* CrMnAs2 in Pnnm: PBEsol volume of the conventional unit cell 120.2 Å³, number of formula units Z 2, volume per atom 15.03 Å³
* CoAl in P2_13: PET-OMat-S (machine-learned potential) volume of the conventional unit cell 96.98 Å³, number of formula units Z 4
* B4P2NSb in P-4m2: rev-vdW-DF2 volume of the conventional unit cell (Z = 1) 93.73 Å³
* Y2Ni5Si3 in Ibam: r2SCAN volume of the conventional unit cell (Z = 4) 584.8 Å³